Computed values

Task: estimate the r2SCAN, with a core hole result for Nb2O7Sn2 in C2/m, no. 12.
Answer: mean EB(O 1s) with the core hole included 529.64 eV and range of O 1s core-level binding energies across sites 0.50 eV